Computed values

Q: What does DFT-r2SCAN give for Y3TcRu2 (space group P-3m1)?
A: The unit cell volume (Z = 1) is 118.7 Å³ and the volume per atom is 19.79 Å³.

Task: estimate the PET-OMat-S (machine-learned potential) result for InGeP (space group Cm).
Answer: unit cell volume (Z = 4) 259.5 Å³

Q: What does DFT-HSE06 give for RuPt5 (space group Cmmm)?
A: The unit cell volume (12 atoms) is 177.8 Å³.

Q: What does GAM give for Zr2TiRh (space group P4/mmm)?
A: The unit cell volume (Z = 1) is 76.73 Å³.

Task: estimate the DFT-PBE result for Te (space group Pmma).
Answer: unit cell volume 131.5 Å³ and number of atoms in the cell 4

Task: estimate the DFT-r2SCAN result for Ba2Pd5Ge4 (space group Cmce).
Answer: unit cell volume 930.2 Å³ and number of atoms in the cell 44

Task: estimate the optB86b-vdW result for YScPtPd (space group F-43m).
Answer: unit cell volume 309.5 Å³ and number of formula units Z 4

Q: What does DFT-r2SCAN give for TeO2 (space group Pna21)?
A: The unit cell volume is 401.5 Å³ and the number of atoms in the cell is 24.

Q: What does r2SCAN+U give for TlCuAlF6 (space group C2)?
A: The unit cell volume is 278.5 Å³ and the number of atoms in the cell is 18.

Task: estimate the rVV10 result for LiCa3OsO6 (space group R-3c).
Answer: unit cell volume (hexagonal axes) 817.7 Å³ and number of atoms in the cell 66

Task: estimate the DFT-HSE06 result for Zn8SSe2Te5 (space group Pmm2).
Answer: unit cell volume 419.9 Å³ and number of atoms in the cell 16

Task: estimate the DFT-PBEsol result for Ge2BiSbTe5 (space group Cm).
Answer: unit cell volume 551.4 Å³ and number of formula units Z 2

Task: estimate the DFT-r2SCAN result for SrAu3Ga2 (space group P6/mmm).
Answer: unit cell volume (6 atoms) 123.5 Å³

Task: estimate the BLYP result for PrNi (space group Cmcm).
Answer: unit cell volume 190.3 Å³, number of formula units Z 4 and volume per atom 23.79 Å³

Q: What does HSE03 give for Ta3Nb5Mo4 (space group I4/mmm)?
A: The unit cell volume is 407.5 Å³ and the number of formula units Z is 2.

Task: estimate the DFT-PBEsol result for Ba5(BO3)3F (space group Pnma).
Answer: unit cell volume 1143 Å³ and number of atoms in the cell 72